Computed values

Formula, Space group, Theory, Film k at 365 nm, Refractive index n of the film at 365 nm
Ba2Nb5O9, P4/mmm, "r2SCAN, with independent particles", 1.23, 2.01
ZnNi3B4O10, "P1, #1", "r2SCAN+U with the gap of HSE06, with independent particles", 0.00, 1.84